{"formula": "Sr2Cu(SeO3)2Cl2", "sg": "P21/c", "xc": "r2SCAN+U", "average Bader volume of Sr [Å3]": 17.3, "average Bader volume of Cu [Å3]": 9.7, "average Bader volume of Se [Å3]": 15.1, "average Bader volume of Cl [Å3]": 27.5, "average Bader volume of O [Å3]": 13.7}
{"formula": "La2 Mg1 Mn1 O8 Sr2", "sg": "P4/mmm", "xc": "r2SCAN+U", "average Bader volume of Sr [Å3]": 15.4, "average Bader volume of La [Å3]": 18.5, "average Bader volume of Mg [Å3]": 4.0, "average Bader volume of Mn [Å3]": 6.7, "average Bader volume of O [Å3]": 13.2}
{"formula": "Mg8Zn", "sg": "I4/mmm", "xc": "r2SCAN", "average Bader volume of Mg [Å3]": 18.2, "average Bader volume of Zn [Å3]": 46.8}
{"formula": "C13H17N3OS", "sg": "P-1", "xc": "r2SCAN+rVV10", "average Bader volume of C [Å3]": 9.0, "average Bader volume of H [Å3]": 6.6, "average Bader volume of O [Å3]": 13.7, "average Bader volume of N [Å3]": 12.4, "average Bader volume of S [Å3]": 25.9}
{"formula": "Ag1 Cs1 Cu2 I4", "sg": "I222", "xc": "r2SCAN+rVV10", "average Bader volume of Cs [Å3]": 37.8, "average Bader volume of Ag [Å3]": 24.4, "average Bader volume of Cu [Å3]": 19.6, "average Bader volume of I [Å3]": 46.3}
{"formula": "Mg3 Sr4", "sg": "I4/mmm", "xc": "r2SCAN", "average Bader volume of Sr [Å3]": 32.6, "average Bader volume of Mg [Å3]": 50.4}
{"formula": "ordered SrZnGe0.5Si0.5", "sg": "P-6m2", "xc": "r2SCAN", "average Bader volume of Sr [Å3]": 19.9, "average Bader volume of Zn [Å3]": 20.9, "average Bader volume of Ge [Å3]": 31.9, "average Bader volume of Si [Å3]": 31.4}
{"formula": "Fe1 Li4 Nb1 O12 Te2", "sg": "P1", "xc": "r2SCAN+U", "average Bader volume of Li [Å3]": 3.0, "average Bader volume of Fe [Å3]": 7.6, "average Bader volume of Nb [Å3]": 8.9, "average Bader volume of Te [Å3]": 8.3, "average Bader volume of O [Å3]": 13.2}
{"formula": "O2 Se1 Y2", "sg": "P-3m1", "xc": "r2SCAN", "average Bader volume of Y [Å3]": 13.3, "average Bader volume of O [Å3]": 14.8, "average Bader volume of Se [Å3]": 30.3}
{"formula": "C15H12ClNO5", "sg": "P-1", "xc": "r2SCAN+rVV10", "average Bader volume of C [Å3]": 9.8, "average Bader volume of H [Å3]": 5.6, "average Bader volume of O [Å3]": 17.0, "average Bader volume of N [Å3]": 6.8, "average Bader volume of Cl [Å3]": 26.9}
{"formula": "Nb2WMo", "sg": "F-43m", "xc": "r2SCAN", "average Bader volume of Nb [Å3]": 15.1, "average Bader volume of W [Å3]": 19.4, "average Bader volume of Mo [Å3]": 17.2}
{"formula": "tetragonal spinel Zn2GeO4", "xc": "r2SCAN", "average Bader volume of Zn [Å3]": 9.6, "average Bader volume of Ge [Å3]": 6.1, "average Bader volume of O [Å3]": 11.8}
{"formula": "Pd3Ag", "sg": "Cmmm", "xc": "r2SCAN", "average Bader volume of Pd [Å3]": 15.6, "average Bader volume of Ag [Å3]": 14.9}
{"formula": "C24H16N2", "sg": "Cm", "xc": "r2SCAN+rVV10", "average Bader volume of C [Å3]": 10.2, "average Bader volume of H [Å3]": 6.5, "average Bader volume of N [Å3]": 15.8}
{"formula": "Ag1 Al12 Y4", "sg": "Im-3m", "xc": "r2SCAN", "average Bader volume of Y [Å3]": 16.2, "average Bader volume of Ag [Å3]": 29.5, "average Bader volume of Al [Å3]": 19.4}
{"formula": "Nb14 Pd1 Ru1", "sg": "Cmmm", "xc": "r2SCAN", "average Bader volume of Nb [Å3]": 17.1, "average Bader volume of Ru [Å3]": 20.4, "average Bader volume of Pd [Å3]": 19.7}
{"formula": "K1 Te6 Tl3 U2", "sg": "C2/m", "xc": "r2SCAN+rVV10", "average Bader volume of K [Å3]": 21.3, "average Bader volume of Tl [Å3]": 33.1, "average Bader volume of U [Å3]": 23.6, "average Bader volume of Te [Å3]": 44.6}
{"formula": "In7 K2 Sr1", "sg": "Cmcm", "xc": "r2SCAN", "average Bader volume of K [Å3]": 22.2, "average Bader volume of Sr [Å3]": 21.6, "average Bader volume of In [Å3]": 33.7}
{"formula": "B1 K3 S11 Ta2", "sg": "Cc", "xc": "r2SCAN+rVV10", "average Bader volume of K [Å3]": 21.5, "average Bader volume of Ta [Å3]": 12.0, "average Bader volume of B [Å3]": 4.7, "average Bader volume of S [Å3]": 28.7}
{"formula": "Al1 Au5 Sr2", "sg": "I4mm", "xc": "r2SCAN", "average Bader volume of Sr [Å3]": 19.6, "average Bader volume of Au [Å3]": 30.6, "average Bader volume of Al [Å3]": 7.6}
{"formula": "B1 Cr1 Ti1", "sg": "C2/m", "xc": "r2SCAN", "average Bader volume of Ti [Å3]": 9.4, "average Bader volume of Cr [Å3]": 12.5, "average Bader volume of B [Å3]": 10.7}
{"formula": "Cr3 Na4 O8 Zn1", "sg": "R-3m", "xc": "r2SCAN+U", "average Bader volume of Na [Å3]": 7.5, "average Bader volume of Zn [Å3]": 8.6, "average Bader volume of Cr [Å3]": 7.6, "average Bader volume of O [Å3]": 12.8}
{"formula": "C3H6NO5PZn", "sg": "P21/c", "xc": "r2SCAN+rVV10", "average Bader volume of N [Å3]": 12.2, "average Bader volume of H [Å3]": 4.7, "average Bader volume of Zn [Å3]": 11.3, "average Bader volume of C [Å3]": 7.4, "average Bader volume of P [Å3]": 3.3, "average Bader volume of O [Å3]": 17.3}
{"formula": "RbNa2Au3P2", "sg": "R-3m", "xc": "r2SCAN", "average Bader volume of Rb [Å3]": 27.0, "average Bader volume of Na [Å3]": 10.7, "average Bader volume of Au [Å3]": 26.9, "average Bader volume of P [Å3]": 31.0}
{"formula": "Co13 In1 La6", "sg": "I4/mcm", "xc": "r2SCAN", "average Bader volume of La [Å3]": 26.6, "average Bader volume of Co [Å3]": 13.9, "average Bader volume of In [Å3]": 41.0}
{"formula": "Hf3 In1 Ti1", "sg": "Cmcm", "xc": "r2SCAN", "average Bader volume of Hf [Å3]": 21.2, "average Bader volume of Ti [Å3]": 14.9, "average Bader volume of In [Å3]": 26.3}
{"formula": "Br6 Rh1 Tl2", "sg": "Fm-3m", "xc": "r2SCAN+rVV10", "average Bader volume of Tl [Å3]": 29.8, "average Bader volume of Rh [Å3]": 13.9, "average Bader volume of Br [Å3]": 30.5}
{"formula": "In3Bi", "sg": "I4/mmm", "xc": "r2SCAN+rVV10", "average Bader volume of In [Å3]": 26.2, "average Bader volume of Bi [Å3]": 32.0}
{"formula": "Ni2 P2 Zr1", "sg": "P-3m1", "xc": "r2SCAN", "average Bader volume of Zr [Å3]": 13.2, "average Bader volume of Ni [Å3]": 11.7, "average Bader volume of P [Å3]": 17.5}
{"formula": "Cr1 Ru4 Sc3", "sg": "P4/mmm", "xc": "r2SCAN", "average Bader volume of Sc [Å3]": 9.8, "average Bader volume of Cr [Å3]": 10.6, "average Bader volume of Ru [Å3]": 20.9}
{"formula": "Ra1 S16 V12", "sg": "Cm", "xc": "r2SCAN", "average Bader volume of Ra [Å3]": 32.3, "average Bader volume of V [Å3]": 9.8, "average Bader volume of S [Å3]": 23.0}
{"formula": "Zr3Fe2Si4", "sg": "C2/m", "xc": "r2SCAN", "average Bader volume of Zr [Å3]": 14.0, "average Bader volume of Fe [Å3]": 13.6, "average Bader volume of Si [Å3]": 17.8}